compound  symmetry  functional  result
La3In2  P4/mbm  DFT-r2SCAN  n(In 5p) per atom summed over filled states 2.2; centroid of the occupied In 5p PDOS (EF = 0) -1.11 eV
Ta3Al  Cmcm  DFT-r2SCAN  n(Ta 5d) per atom summed over filled states 4.0; centroid of the occupied Ta 5d PDOS (EF = 0) -2.09 eV; n(Al 3p) per atom summed over filled states 2.4; centroid of the occupied Al 3p PDOS (EF = 0) -3.00 eV
ordered Rb₀.₂₅K₀.₅Li₀.₂₅I  No. 63  r2SCAN+rVV10  n(Rb 4p) per atom summed over filled states 6.0; DOS-weighted average of E − E_VBM over occupied Rb 4p states -9.89 eV; n(K 3p) per atom summed over filled states 6.0; DOS-weighted average of E − E_VBM over occupied K 3p states -12.33 eV; n(I 5p) per atom summed over filled states 5.7; DOS-weighted average of E − E_VBM over occupied I 5p states -0.85 eV
ordered Ta₀.₅Nb₀.₅P  No. 44  DFT-r2SCAN  n(Ta 5d) per atom summed over filled states 4.1; centroid of the occupied Ta 5d PDOS (EF = 0) -3.08 eV; n(Nb 4d) per atom summed over filled states 4.4; centroid of the occupied Nb 4d PDOS (EF = 0) -2.94 eV; n(P 3p) per atom summed over filled states 3.6; centroid of the occupied P 3p PDOS (EF = 0) -4.14 eV
Y₁₂Ni₆Ga  No. 204  DFT-r2SCAN  n(Y 4d) per atom summed over filled states 2.1; centroid of the occupied Y 4d PDOS (EF = 0) -1.54 eV; n(Ni 3d) per atom summed over filled states 8.9; centroid of the occupied Ni 3d PDOS (EF = 0) -2.04 eV; n(Ga 4s) per atom summed over filled states 1.3; centroid of the occupied Ga 4s PDOS (EF = 0) -5.90 eV
NiAsTe  No. 14  DFT-r2SCAN  n(Te 5s) per atom summed over filled states 1.9; centroid of the occupied Te 5s PDOS (EF = 0) -12.10 eV; n(Te 5p) per atom summed over filled states 4.1; centroid of the occupied Te 5p PDOS (EF = 0) -4.03 eV
CrMnPd₁₄  No. 123  DFT-r2SCAN  n(Cr 3d) per atom summed over filled states 4.8; centroid of the occupied Cr 3d PDOS (EF = 0) -1.98 eV; n(Mn 3d) per atom summed over filled states 5.4; centroid of the occupied Mn 3d PDOS (EF = 0) -2.89 eV; n(Pd 4d) per atom summed over filled states 9.3; centroid of the occupied Pd 4d PDOS (EF = 0) -2.62 eV
CaPtCuGa2  P4/nmm  DFT-r2SCAN  n(Ga 4p) per atom summed over filled states 2.5; centroid of the occupied Ga 4p PDOS (EF = 0) -3.15 eV
Ba3SrAs2N  Immm  r2SCAN+rVV10  n(Ba 5p) per atom summed over filled states 5.9; centroid of the occupied Ba 5p PDOS (EF = 0) -12.83 eV; n(As 4s) per atom summed over filled states 1.8; centroid of the occupied As 4s PDOS (EF = 0) -8.73 eV; n(As 4p) per atom summed over filled states 4.8; centroid of the occupied As 4p PDOS (EF = 0) -0.68 eV
LaTaCo  No. 129  DFT-r2SCAN  n(La 5d) per atom summed over filled states 2.5; centroid of the occupied La 5d PDOS (EF = 0) -1.71 eV; n(La 4f) per atom summed over filled states 0.2; centroid of the occupied La 4f PDOS (EF = 0) -1.34 eV; n(Ta 5d) per atom summed over filled states 4.0; centroid of the occupied Ta 5d PDOS (EF = 0) -2.32 eV
SrGdAgS₃  No. 12  DFT-r2SCAN  n(Ag 4d) per atom summed over filled states 9.8; DOS-weighted average of E − E_VBM over occupied Ag 4d states -3.48 eV; n(Gd 5d) per atom summed over filled states 1.8; n(Gd 4f) per atom summed over filled states 7.1; DOS-weighted average of E − E_VBM over occupied Gd 4f states -4.90 eV; n(S 3p) per atom summed over filled states 5.0
Na₂NpBr₆  No. 136  r2SCAN+U  n(Np 6d) per atom summed over filled states 2.2; n(Np 5f) per atom summed over filled states 3.8; DOS-weighted average of E − E_VBM over occupied Np 5f states -1.11 eV; n(Br 4p) per atom summed over filled states 5.4; DOS-weighted average of E − E_VBM over occupied Br 4p states -1.29 eV
SrGe₂P₂  No. 105  DFT-r2SCAN  n(Ge 4s) per atom summed over filled states 1.3; DOS-weighted average of E − E_VBM over occupied Ge 4s states -9.51 eV; n(Ge 4p) per atom summed over filled states 2.6; n(P 3p) per atom summed over filled states 4.1; DOS-weighted average of E − E_VBM over occupied P 3p states -2.74 eV
Ca₃Ni₂Al₇  No. 166  DFT-r2SCAN  n(Ni 3d) per atom summed over filled states 9.0; centroid of the occupied Ni 3d PDOS (EF = 0) -1.96 eV; n(Al 3p) per atom summed over filled states 2.6; centroid of the occupied Al 3p PDOS (EF = 0) -2.95 eV
GdYO₂Te  No. 107  DFT-r2SCAN  n(O 2p) per atom summed over filled states 4.9; DOS-weighted average of E − E_VBM over occupied O 2p states -4.02 eV; n(Te 5s) per atom summed over filled states 1.7; DOS-weighted average of E − E_VBM over occupied Te 5s states -10.49 eV; n(Te 5p) per atom summed over filled states 4.7; DOS-weighted average of E − E_VBM over occupied Te 5p states -1.94 eV
Sr₂CuFeO₃S  No. 129  DFT-r2SCAN  n(Cu 3d) per atom summed over filled states 9.8; DOS-weighted average of E − E_VBM over occupied Cu 3d states -2.03 eV; n(Fe 3d) per atom summed over filled states 5.9; DOS-weighted average of E − E_VBM over occupied Fe 3d states -4.92 eV; n(O 2p) per atom summed over filled states 5.2; DOS-weighted average of E − E_VBM over occupied O 2p states -3.82 eV
NaCu₂SbCl₆  No. 148  r2SCAN+rVV10  n(Cu 3d) per atom summed over filled states 9.8; DOS-weighted average of E − E_VBM over occupied Cu 3d states -0.65 eV; n(Sb 5s) per atom summed over filled states 2.0; DOS-weighted average of E − E_VBM over occupied Sb 5s states -8.31 eV; n(Sb 5p) per atom summed over filled states 1.9; n(Cl 3p) per atom summed over filled states 5.5
La₁₀Sn₃P₃  No. 189  DFT-r2SCAN  n(Sn 5p) per atom summed over filled states 2.9; centroid of the occupied Sn 5p PDOS (EF = 0) -1.71 eV; n(P 3p) per atom summed over filled states 3.7; centroid of the occupied P 3p PDOS (EF = 0) -2.70 eV
Ca₂AgAu₃Al₄  No. 115  DFT-r2SCAN  n(Ag 4d) per atom summed over filled states 9.8; centroid of the occupied Ag 4d PDOS (EF = 0) -5.60 eV; n(Au 5d) per atom summed over filled states 9.6; centroid of the occupied Au 5d PDOS (EF = 0) -5.52 eV; n(Al 3p) per atom summed over filled states 2.6; centroid of the occupied Al 3p PDOS (EF = 0) -3.04 eV
Pd₂InSi  No. 14  DFT-r2SCAN  n(Pd 4d) per atom summed over filled states 9.3; centroid of the occupied Pd 4d PDOS (EF = 0) -3.80 eV; n(In 5s) per atom summed over filled states 1.2; centroid of the occupied In 5s PDOS (EF = 0) -5.63 eV; n(In 5p) per atom summed over filled states 1.9; centroid of the occupied In 5p PDOS (EF = 0) -3.40 eV
Sc₂MgPd  No. 123  DFT-r2SCAN  n(Sc 3d) per atom summed over filled states 1.9; centroid of the occupied Sc 3d PDOS (EF = 0) -1.52 eV; n(Pd 4d) per atom summed over filled states 9.3; centroid of the occupied Pd 4d PDOS (EF = 0) -3.35 eV
C₁₈H₁₃NO₄  No. 2  r2SCAN+rVV10  n(C 2p) per atom summed over filled states 2.7; DOS-weighted average of E − E_VBM over occupied C 2p states -5.05 eV; n(H 1s) per atom summed over filled states 0.7; DOS-weighted average of E − E_VBM over occupied H 1s states -5.88 eV; n(O 2p) per atom summed over filled states 4.5; DOS-weighted average of E − E_VBM over occupied O 2p states -4.47 eV
SrAuSn₃  No. 65  DFT-r2SCAN  n(Au 5d) per atom summed over filled states 9.6; centroid of the occupied Au 5d PDOS (EF = 0) -5.53 eV; n(Sn 5s) per atom summed over filled states 1.5; centroid of the occupied Sn 5s PDOS (EF = 0) -7.63 eV; n(Sn 5p) per atom summed over filled states 2.9; centroid of the occupied Sn 5p PDOS (EF = 0) -3.08 eV
Cs₂RbAgBr₅  No. 36  r2SCAN+rVV10  n(Br 4p) per atom summed over filled states 5.6; centroid of the occupied Br 4p PDOS (EF = 0) -1.42 eV
TiAuSi  No. 62  DFT-r2SCAN  n(Ti 3d) per atom summed over filled states 3.0; centroid of the occupied Ti 3d PDOS (EF = 0) -1.80 eV; n(Au 5d) per atom summed over filled states 9.5; centroid of the occupied Au 5d PDOS (EF = 0) -6.30 eV; n(Si 3p) per atom summed over filled states 3.3; centroid of the occupied Si 3p PDOS (EF = 0) -4.22 eV
C15H12BrFN2O4  P1  r2SCAN+rVV10  n(C 2p) per atom summed over filled states 2.8; DOS-weighted average of E − E_VBM over occupied C 2p states -4.37 eV; n(H 1s) per atom summed over filled states 0.7; DOS-weighted average of E − E_VBM over occupied H 1s states -5.30 eV; n(O 2p) per atom summed over filled states 4.3; DOS-weighted average of E − E_VBM over occupied O 2p states -3.58 eV
Hf2Rh5Pt  Pbam  DFT-r2SCAN  n(Hf 5d) per atom summed over filled states 2.9; centroid of the occupied Hf 5d PDOS (EF = 0) -3.01 eV; n(Rh 4d) per atom summed over filled states 8.2; centroid of the occupied Rh 4d PDOS (EF = 0) -2.63 eV; n(Pt 5d) per atom summed over filled states 8.8; centroid of the occupied Pt 5d PDOS (EF = 0) -3.80 eV
C₇H₅CaNO₅  No. 14  r2SCAN+rVV10  n(C 2p) per atom summed over filled states 2.5; DOS-weighted average of E − E_VBM over occupied C 2p states -4.82 eV; n(O 2p) per atom summed over filled states 4.8; DOS-weighted average of E − E_VBM over occupied O 2p states -2.66 eV; n(N 2p) per atom summed over filled states 3.6; DOS-weighted average of E − E_VBM over occupied N 2p states -3.40 eV
PrAuSn  P63mc  DFT-r2SCAN  n(Pr 5d) per atom summed over filled states 2.2; centroid of the occupied Pr 5d PDOS (EF = 0) -2.87 eV; n(Au 5d) per atom summed over filled states 9.6; centroid of the occupied Au 5d PDOS (EF = 0) -5.28 eV; n(Sn 5s) per atom summed over filled states 1.4; centroid of the occupied Sn 5s PDOS (EF = 0) -7.99 eV
AgInGa₆  No. 25  DFT-r2SCAN  n(Ag 4d) per atom summed over filled states 9.7; centroid of the occupied Ag 4d PDOS (EF = 0) -5.14 eV; n(In 5s) per atom summed over filled states 1.1; centroid of the occupied In 5s PDOS (EF = 0) -5.04 eV; n(In 5p) per atom summed over filled states 1.7; centroid of the occupied In 5p PDOS (EF = 0) -4.38 eV
Sr₂Ni₃  No. 64  DFT-r2SCAN  n(Ni 3d) per atom summed over filled states 9.0; centroid of the occupied Ni 3d PDOS (EF = 0) -1.49 eV
Sr₂Ta₂O₇  No. 12  DFT-r2SCAN  n(Ta 5d) per atom summed over filled states 2.4; DOS-weighted average of E − E_VBM over occupied Ta 5d states -2.72 eV; n(O 2p) per atom summed over filled states 5.0; DOS-weighted average of E − E_VBM over occupied O 2p states -1.56 eV